First-principles data

r2SCAN meta-GGA run on CaLa4Si3O13 (P63) finished: centroid of the Ca-projected phonon DOS = 212 cm^-1, centroid of the La-projected phonon DOS = 136 cm^-1, centroid of the Si-projected phonon DOS = 593 cm^-1, centroid of the O-projected phonon DOS = 443 cm^-1
r²SCAN+rVV10 run on vanadyl arsenate (P21/c) finished: centroid of the V-projected phonon DOS = 356 cm^-1, centroid of the As-projected phonon DOS = 321 cm^-1, centroid of the O-projected phonon DOS = 478 cm^-1
r²SCAN+rVV10 run on Cs2Sr2BiSb (P4mm) finished: centroid of the Cs-projected phonon DOS = 42 cm^-1, centroid of the Sr-projected phonon DOS = 105 cm^-1, centroid of the Bi-projected phonon DOS = 61 cm^-1, centroid of the Sb-projected phonon DOS = 83 cm^-1
r2SCAN meta-GGA run on Ba2LaO3 (Immm) finished: centroid of the Ba-projected phonon DOS = 103 cm^-1, centroid of the La-projected phonon DOS = 115 cm^-1, centroid of the O-projected phonon DOS = 256 cm^-1
r²SCAN+U run on SrZnNi(PO4)2 (P-1) finished: centroid of the Sr-projected phonon DOS = 128 cm^-1, centroid of the Zn-projected phonon DOS = 179 cm^-1, centroid of the Ni-projected phonon DOS = 220 cm^-1, centroid of the P-projected phonon DOS = 638 cm^-1, centroid of the O-projected phonon DOS = 512 cm^-1
r2SCAN meta-GGA run on Sr2Re6S11 (R-3c) finished: centroid of the Sr-projected phonon DOS = 84 cm^-1, centroid of the Re-projected phonon DOS = 198 cm^-1, centroid of the S-projected phonon DOS = 281 cm^-1
r2SCAN meta-GGA run on Ca8P5Cl (I-4) finished: centroid of the Ca-projected phonon DOS = 172 cm^-1, centroid of the P-projected phonon DOS = 220 cm^-1, centroid of the Cl-projected phonon DOS = 123 cm^-1
r²SCAN+U run on perovskite YTiO3 finished: centroid of the Y-projected phonon DOS = 174 cm^-1, centroid of the Ti-projected phonon DOS = 306 cm^-1, centroid of the O-projected phonon DOS = 404 cm^-1
r²SCAN+U run on Rb3Sr2UO6 (C2/m) finished: centroid of the Rb-projected phonon DOS = 90 cm^-1, centroid of the Sr-projected phonon DOS = 146 cm^-1, centroid of the U-projected phonon DOS = 148 cm^-1, centroid of the O-projected phonon DOS = 331 cm^-1
r2SCAN meta-GGA run on Ca4ZnO5 (I4) finished: centroid of the Ca-projected phonon DOS = 246 cm^-1, centroid of the Zn-projected phonon DOS = 126 cm^-1, centroid of the O-projected phonon DOS = 351 cm^-1
r²SCAN+U run on Sr3CoTi2O9 (P-3m1) finished: centroid of the Sr-projected phonon DOS = 135 cm^-1, centroid of the Co-projected phonon DOS = 340 cm^-1, centroid of the Ti-projected phonon DOS = 298 cm^-1, centroid of the O-projected phonon DOS = 394 cm^-1
r2SCAN meta-GGA run on tetragonal BaO2 (I4/mmm) finished: centroid of the Ba-projected phonon DOS = 103 cm^-1, centroid of the O-projected phonon DOS = 324 cm^-1
r2SCAN meta-GGA run on SrSbF7 (P-1) finished: centroid of the Sr-projected phonon DOS = 134 cm^-1, centroid of the Sb-projected phonon DOS = 250 cm^-1, centroid of the F-projected phonon DOS = 307 cm^-1
r²SCAN+rVV10 run on AgIn3As2S2 (P-4m2) finished: average phonon frequency = 158 cm^-1, ΘD from the first moment of the phonon DOS = 303 K, largest frequency gap in the phonon band structure = 27 cm^-1, ZPVE = 29.3 meV per atom, specific heat at constant volume at 298 K = 0.282 J/g·K
r2SCAN meta-GGA run on barium yttrium oxide (Fd-3m) finished: centroid of the Ba-projected phonon DOS = 111 cm^-1, centroid of the Y-projected phonon DOS = 187 cm^-1, centroid of the O-projected phonon DOS = 367 cm^-1
r²SCAN+U run on AgCuFeF6 (C2/c) finished: centroid of the Ag-projected phonon DOS = 83 cm^-1, centroid of the Cu-projected phonon DOS = 203 cm^-1, centroid of the Fe-projected phonon DOS = 267 cm^-1, centroid of the F-projected phonon DOS = 281 cm^-1
r²SCAN+rVV10 run on Ca3TeSe2 (P-3m1) finished: centroid of the Ca-projected phonon DOS = 173 cm^-1, centroid of the Te-projected phonon DOS = 100 cm^-1, centroid of the Se-projected phonon DOS = 125 cm^-1
r2SCAN meta-GGA run on Sr2Ag2TeSeF2 (P4mm) finished: centroid of the Ag-projected phonon DOS = 71 cm^-1, centroid of the Sr-projected phonon DOS = 120 cm^-1, centroid of the Te-projected phonon DOS = 101 cm^-1, centroid of the Se-projected phonon DOS = 122 cm^-1, centroid of the F-projected phonon DOS = 238 cm^-1
r2SCAN meta-GGA run on Cu2MnSiS4 (Pmn21) finished: centroid of the Cu-projected phonon DOS = 117 cm^-1, centroid of the Mn-projected phonon DOS = 155 cm^-1, centroid of the Si-projected phonon DOS = 380 cm^-1, centroid of the S-projected phonon DOS = 279 cm^-1
r²SCAN+rVV10 run on CdBeTe2 (Pmc21) finished: centroid of the Cd-projected phonon DOS = 101 cm^-1, centroid of the Be-projected phonon DOS = 402 cm^-1, centroid of the Te-projected phonon DOS = 112 cm^-1
r²SCAN+rVV10 run on magnesium hexafluoroarsenate (P-1) finished: centroid of the Mg-projected phonon DOS = 323 cm^-1, centroid of the As-projected phonon DOS = 350 cm^-1, centroid of the F-projected phonon DOS = 364 cm^-1
r2SCAN meta-GGA run on PrB2O4Cl (P-1) finished: centroid of the Pr-projected phonon DOS = 127 cm^-1, centroid of the B-projected phonon DOS = 910 cm^-1, centroid of the O-projected phonon DOS = 539 cm^-1, centroid of the Cl-projected phonon DOS = 159 cm^-1